Cu5 Ga5 Y2 (space group Pmmm, no. 47) by r2SCAN -> states at the Fermi level per eV per atom of its element (Y 4d) 0.94, states at the Fermi level per eV per atom of its element (Cu 3d) 0.11, states at the Fermi level per eV per atom of its element (Ga 4s) 0.051, states at the Fermi level per eV per atom of its element (Ga 4p) 0.29